Q: What does DFT (LDA) give for cubic LuH2?
A: The conventional cell volume (Z = 4) is 118.3 Å³ and the volume per atom is 9.857 Å³.